Calculated properties

## Sr3Lu4O9 (R32)
r2SCAN results
largest electrons' part of the Pockels coefficient: 0.11 pm/V